Calculations on HfPdAl₂ (space group P4/mmm) with PBEsol+DMFT yield a coefficient of the T-linear term in the electronic heat capacity of 3.944 mJ/(mol K²).
Calculations on the (100) surface of Ti3C (space group Immm) (9.1 Å film) with PBEsol+DMFT yield a coefficient of the T-linear term in the electronic heat capacity of 8.664 mJ/(mol K²).
With PBEsol+DMFT, we obtain for Co3Ni2Cu2 (space group R3m) (at 9 GPa) a coefficient of the T-linear term in the electronic heat capacity of 92.05 mJ/(mol K²).
With PBEsol+DMFT, we obtain for La₂NiCuSi₄ (space group Amm2) (+1.2% isotropic strain within the (001) plane) a coefficient of the T-linear term in the electronic heat capacity of 5.168 mJ/(mol K²).
Calculations on Ru₃Ni₃Ge₂Si (space group P6̄2m) with PBEsol+DMFT yield a coefficient of the T-linear term in the electronic heat capacity of 22.383 mJ/(mol K²).
With PBEsol+DMFT, we obtain for CaIrFeGe2 (space group I-4m2) a coefficient of the T-linear term in the electronic heat capacity of 17.010 mJ/(mol K²).
Calculations on the (11-20) surface of TiCo2P2 (space group P-3m1) (5.4 Å film) with PBEsol+DMFT yield a coefficient of the T-linear term in the electronic heat capacity of 24.185 mJ/(mol K²).
Calculations on NaTiHfTe4 (space group Cm) with PBEsol+DMFT yield a coefficient of the T-linear term in the electronic heat capacity of 14.154 mJ/(mol K²).